First-principles data

HfTaSi in Fmmm | DFT-PBEsol | conventional cell volume: 403.2 Å³ | number of atoms in the cell: 24
GaTeS in P21/c | revTPSS | unit cell volume: 289.0 Å³ | number of atoms in the cell: 12
Rb2NaIrBr6 in P-3m1 | DFT-r2SCAN | volume of the conventional unit cell (10 atoms): 334.8 Å³ | volume per atom: 33.48 Å³
Ir3FeY2 in P6_3/mmc, No. 194 | DFT-r2SCAN | unit cell volume (Z = 2): 210.6 Å³ | volume per atom: 17.55 Å³
Nb3Zr3C in Fd-3m, No. 227 | DFT-r2SCAN | cell volume V (Z = 16): 2044 Å³
SnGe2N4 in P2_1/m, No. 11 | DFT-PBEsol | cell volume: 192.3 Å³ | number of atoms in the cell: 14
Zn2BeGe3As6 in C2, No. 5 | optPBE-vdW | volume of the conventional unit cell (24 atoms): 545.7 Å³ | volume per atom: 22.74 Å³
ordered Sn0.5Ge0.5 in P6_3mc, No. 186 | GFN1-xTB (tight binding) | unit-cell volume (4 atoms): 113.1 Å³
GaCsSe2 in C2, No. 5 | DFT-PBEsol | volume of the unit cell (Z = 4): 604.5 Å³ | volume per atom: 37.78 Å³
ZnAg3 in Pm-3m, No. 221 | DFT (LDA) | volume of the unit cell: 61.53 Å³ | number of atoms in the cell: 4 | volume per atom: 15.38 Å³
ScBN2 in Cm, No. 8 | CHGNet 0.3.0 (machine-learned potential) | conventional cell volume: 234.1 Å³ | number of formula units Z: 6
YbAgGe in P-62m | MS2 | volume of the conventional unit cell: 179.0 Å³ | number of atoms in the cell: 9 | volume per atom: 19.89 Å³
Au3NbTe4 in P-42m | DFT-PBEsol | volume of the unit cell: 216.3 Å³ | number of atoms in the cell: 8 | volume per atom: 27.04 Å³
Hf3Al4C6 in R-3m | DFT-r2SCAN | unit cell volume (hexagonal axes): 464.1 Å³ | number of atoms in the cell: 39
Ag2KPS4 in I-42m, No. 121 | revPBE | volume of the conventional unit cell: 394.2 Å³ | number of formula units Z: 2 | volume per atom: 24.64 Å³
XA-type CoFe2Si | SCAN+rVV10 | unit cell volume (Z = 4): 169.4 Å³
TiGeSe in P4/nmm | PET-MAD-S 1.6 (machine-learned potential) | cell volume: 102.8 Å³ | number of atoms in the cell: 6 | volume per atom: 17.14 Å³
chalcopyrite FeAgSe2 in I-42d, No. 122 | HISS | unit cell volume: 393.1 Å³ | number of formula units Z: 4 | volume per atom: 24.57 Å³
TiNbRuAl5 in P4/mmm | PET-OMAD-S (machine-learned potential) | unit cell volume: 120.8 Å³ | number of formula units Z: 1
Mn2BaGe2 in I4/mmm, No. 139 | DFT-r2SCAN | unit cell volume (Z = 2): 219.4 Å³
Rh2RuLaB in P4/mmm, No. 123 | DFT-PBEsol | volume of the unit cell (5 atoms): 75.20 Å³
ilmenite-type ZnSiO3 in R-3, No. 148 | DFT-PBE | unit cell volume (hexagonal axes): 280.3 Å³ | number of atoms in the cell: 30
GeSi8C in R3m, No. 160 | MACE-MPA-0 (machine-learned potential) | volume of the unit cell (hexagonal axes, 30 atoms): 564.0 Å³
HfMgO3 in R32, No. 155 | DFT-PBEsol | volume of the conventional unit cell (hexagonal axes): 340.5 Å³ | number of atoms in the cell: 30
Bi9Cd4Sr9 in Pbam, No. 55 | r2SCAN+D3(BJ) | volume of the conventional unit cell: 1511 Å³ | number of atoms in the cell: 44
Pb2ZrTiO6 in Amm2 | SevenNet-l3i5 (machine-learned potential) | volume of the unit cell (20 atoms): 289.8 Å³
Ga5N2P2As in Imm2, No. 44 | DFT-r2SCAN | volume of the unit cell: 332.4 Å³ | number of atoms in the cell: 20
Ni4YCaP4 in P4/mmm, No. 123 | DFT-r2SCAN | unit cell volume (Z = 1): 139.9 Å³
BaMn3O6 in C2/m | DFT-r2SCAN | cell volume V: 459.6 Å³ | number of atoms in the cell: 40
Al2LuLaO6 in Fm-3m, No. 225 | DFT-r2SCAN | cell volume (Z = 4): 413.0 Å³
BiLaRa2O6 in C2/m, No. 12 | r2SCANh | volume of the conventional unit cell: 349.0 Å³ | number of atoms in the cell: 20
Ag15P4S16Cl3 in I-43d, No. 220 | PET-OMAD-S (machine-learned potential) | unit cell volume (152 atoms): 3170 Å³